Calculations on holes in MgGaAlTe3Se in P1 with HSE06 with spin–orbit coupling yield a Seebeck coefficient (1e+18 cm⁻³ doping, 600 K) of 630 uV/K, a Seebeck coefficient (1e+19 cm⁻³ doping, 600 K) of 434 uV/K, a Seebeck coefficient (1e+20 cm⁻³ doping, 600 K) of 253 uV/K and a Seebeck coefficient (1e+21 cm⁻³ doping, 600 K) of 112 uV/K.
Calculations on Zr3O in P6322 with DFT (r2SCAN) yield a shear modulus of 61.2 GPa, a Young's modulus of 160 GPa, a transverse contraction ratio of 0.31, a density of 6.70 g cm⁻³, a bulk modulus B of 141 GPa and a universal anisotropy of 0.45.
Calculations on tetragonal Ca₂GeN₂ in P4₂/mbc with DFT (r2SCAN) yield a Pugh ratio (K/G) of 1.43, a speed of sound (longitudinal) of 6.58 km/s, a transverse acoustic velocity of 3.95 km/s, an average elastic wave velocity vm of 4.37 km/s, a ΘD of 521 K and a minimum lattice thermal conductivity of 1.3 W/(m·K).
Calculations on orthorhombic FrTlNiF₆ in Imma with r²SCAN+U yield a hull distance of 0.0 meV per atom, a density of 6.22 g cm⁻³ and a formation energy E_f calculated with spin–orbit coupling (SOC) of -2.353 eV per atom.